Simulation summary

| Compound | Symmetry | Case | Method | Remark | Result |
|---|---|---|---|---|---|
| PtCu₂Al₃ | Cmmm, no. 65 | - | HSE06 hybrid DFT | doubtful: it includes the strain energy of another functional's geometry | formation energy -0.53 eV/atom |
| Y₄BBr₆ | Pbam, no. 55 | - | r2SCAN+rVV10 | - | DOS(E_F) 0.29 per eV per atom |
| Pd5B2 | C2/c | at 300 K | r2SCAN meta-GGA | - | phonon frequency below which 50% of the heat is carried 60 cm-1; phonon frequency below which 90% of the heat is carried 154 cm-1 |
| V₃FeRu₄ | R3̄m, no. 166 | - | r2SCAN meta-GGA | - | position of the reflectivity dip 600 nm; reflectivity at the dip wavelength 60 % |